Computed values

BaTe in P-3m1 was studied in r2SCAN+rVV10, where its net magnetic moment equals 0.0 μB per atom.

CaInBi in Pnma was studied in r2SCAN+rVV10, where its permittivity at 633 nm (ε1) equals 4.2 and its permittivity at 633 nm (ε2) equals 24.